| Formula | Space group | System | Theory | CBM effective mass [m_e] |
|---|---|---|---|---|
| monoclinic C14H6N4O7 | P2_1 | - | r2SCAN+rVV10 | 15.00 |
| rhombohedral ZnAlPSe | R3m | - | r²SCAN | 0.38 |
| LiH2N | C2/c | sheet, 2 layers | HISS | 0.71 |
| Li3PmSc2S6 | C2/m | - | r²SCAN | 0.61 |
| RbNa4CuO2Se | P4/mmm | - | HSE12 | 0.63 |
| trigonal RbCdYBr6 (rubidium cadmium yttrium bromide) | P312 | - | LDA | 0.52 |
| cubic CsO4I | F-43m | - | r2SCAN-L | 0.66 |
| triclinic Ca3Fe3N5 (calcium iron nitride) | P-1 | - | r²SCAN | 2.70 |
| trigonal Rb3N2F9 | P321 | - | r2SCAN+rVV10 | 2.90 |
| orthorhombic ScInSi2O7 | Imma | - | r²SCAN | 0.49 |
| tetragonal ZnInGaS4 (zinc indium gallium sulfide) | I-4 | - | r²SCAN | 0.25 |
| SrIn2SnO6 | R-3 | - | r²SCAN | 0.34 |